Simulation summary

* delafossite CuInO$_2$ (R-3m): r²SCAN electron effective mass 0.51 m_e
* Mg$_4$Ag$_2$In$_5$ (P2/m): r²SCAN (remark: metallic, and in good metals electrons carry most of the heat) bulk over shear modulus 2.33, longitudinal sound speed 3.71 km/s, transverse sound speed 1.94 km/s, mean sound speed 2.17 km/s, Debye temperature 231 K, minimum lattice thermal conductivity 0.54 W/(m K)
* MnPdPtNi (Pmmm), on the lattice of MnCoPtNi: vdW-DF2 (remark: doubtful) mean Fermi velocity 3.152 10⁵ m/s
* Mg3CrN4 (Pmn21), at 600 K: r²SCAN cubic forces at classical thermal displacements percent of harmonic 20, four phonon percent of heat carrying phonons scattering 7, tunnelling percent of conductivity 5